DFT results

Calculations on CrTiC2 (P6_3/mmc, no. 194) with PBEsol yield a weighted surface energy of the Wulff shape of 2.82 J m⁻², an area fraction of the dominant facet family in the Wulff shape of 44.9 %, a flatness of the Wulff construction of 1, an elongation ratio of the Wulff shape of 1.15, a Wulff shape sphericity Ψ of 0.95 and a 5 nm particle formation energy of -0.310 eV per atom.